First-principles data

| formula | symmetry | theory | result |
|---|---|---|---|
| MgCd2ZnS3O | Pm, no. 6 | r²SCAN | volume 20.5 Å³ per atom |
| tavorite-type LiTiO(PO4) | - | r²SCAN | elastic constant (C45) -1.4 GPa; elastic constant (C46) -9.5 GPa; elastic constant (C56) -5.6 GPa |